DFT (r2SCAN) run on O4SiSn (No. 2) finished: bulk modulus K = 101 GPa